Within HSE06, RbNaPa2S5 in I4/mcm is found to have a calculated direct band gap of 0.78 eV.
Within r2SCAN, Ti$_6$SiTe$_2$ in P$\bar{6}$2m, No. 189 is found to have an electron occupation of the 5p subshell per tellurium atom of 4.4 and a centre of gravity of the occupied Te 5p states with respect to the Fermi energy of -5.23 eV.
Within MACE-MPA-0 (machine-learned potential), Pd5AuC2 in C2 is found to have a formation enthalpy of 0.33 eV/atom.
Sr2Co2P2N in C2/m was studied in r2SCAN, where its unsigned quadrupole coupling constant (QCC) of N equals 0.397 MHz and its highest-frequency N NQR line equals 0.392 MHz.
Within r2SCAN+SOC, the neutral $\mathrm{Sc_{Ag}}$ defect in ScAgZn$_2$ intermetallic in Fm$\bar{3}$m, No. 225 (32-atom supercell, referenced to the pure elements) is found to have an E$_{form}$ of 0.02 eV.
Holes in RbSb$_4$F$_{13}$ in I4/m, No. 87 was studied in HSE06+SOC (remark: The holes are so heavy that they may hop rather than move in bands, which the calculation assumes), where its peak τ-scaled power factor σS²/τ at 300 K equals 7.3 ×10¹⁰ W/(m K² s), its peak τ-scaled power factor σS²/τ at 600 K equals 11 ×10¹⁰ W/(m K² s) and its peak τ-scaled power factor σS²/τ at 900 K equals 12 ×10¹⁰ W/(m K² s).
Within r2SCAN, BaInAl intermetallic in C2/m, No. 12 is found to have an ε″ (interband, 0.5 eV) of 24, an ε″ (interband, 0.75 eV) of 21, an ε″ (interband, 1 eV) of 24, an ε″ (interband, 1.25 eV) of 28, an ε″ (interband, 1.5 eV) of 31 and an ε″ (interband, 2 eV) of 29.
magnesium indium niobium nitride (Mg$_2$InNbN$_4$) in Pmn2$_1$, No. 31 was studied in HSE06, where its calculated direct band gap equals 3.82 eV and its calculated band gap in the presence of spin-orbit coupling equals 3.70 eV.
NbNaSeS in P6$_3$mc, No. 186 (temp. 600 K) was studied in r2SCAN, where its median mean free path Λ of thermal energy carriers equals 14 nm, its median group velocity v$_g$ of the heat carriers equals 2.7 km/s and its median heat-carrier lifetime equals 5.2 ps.
Within HISS+SOC, LuBa$_2$PO$_6$ in Fm$\bar{3}$m, No. 225 ((001) in-plane biaxial strain of -0.8%) (remark: without LO-TO splitting) is found to have a top zone-centre optical mode of 824 1/cm.
Within optB86b-vdW, pyrite-type PdSe$_2$ ((001) in-plane biaxial strain of +0.75%) is found to have an E$_{strain}$ of 0.520 meV atom⁻¹ and a mean biaxial stress (tension positive) of 0.667 GPa.
Measurements on N (Pa-3) find a C11 of 2.8 GPa (α, 10 K), a C12 of 2 GPa (α, 10 K) and a C44 of 1.35 GPa (α, 15 K, ultrasonic). Within LDA, α-N in Pa$\bar{3}$, No. 205 (remark: doubtful: the cell is unstable against strain in DFT) is found to have an elastic constant C$_{11}$ of 6.53 GPa, an elastic constant C$_{12}$ of 7.10 GPa and an elastic constant C$_{44}$ of 2.37 GPa.